First-principles data

Task: estimate the r2SCAN+U+rVV10 shifted to the HSE06 gap result for I6 Mg2 V1 (P-31m).
Answer: ordinary index no at 589 nm (E ⊥ c) 2.13 and refractive index nc at 589 nm 2.07